Computed values

compound  space group  theory  result
Ir2Co3Ag  P3m1  PBEsol+DMFT  γ 59.142 mJ/(mol K²)
MnRh5Zn2  I4/mmm  r²SCAN  E_hull 57 meV atom⁻¹; cohesive energy per atom 4.46 eV/atom; DOS at E_F 0.82 per eV per atom; γ_band 15.44 mJ/(mol K²); calculated density 10.71 g cm⁻³
CaRhSi2  Pnma  r²SCAN  E_hull 51 meV atom⁻¹; cohesive energy per atom 4.98 eV/atom; DOS at E_F 0.45 per eV per atom; γ_band 4.28 mJ/(mol K²); calculated density 4.61 g cm⁻³
Co4Pd3  I4/mmm  r²SCAN  E_hull 46 meV atom⁻¹; cohesive energy per atom 4.43 eV/atom; DOS at E_F 0.77 per eV per atom; γ_band 12.67 mJ/(mol K²); calculated density 10.38 g cm⁻³